| Formula | Space group | Method | Result |
|---|---|---|---|
| CoTeO3 | Pnma | HSE06 | unit cell volume 241.8 Å³; number of formula units Z 4 |
| HfMo2 | Fd-3m | HISS | unit cell volume 425.7 Å³; number of atoms in the cell 24 |